* GaSe in C2/m: r2SCAN+rVV10 unit cell volume 199.9 Å³, number of formula units Z 4, volume per atom 24.99 Å³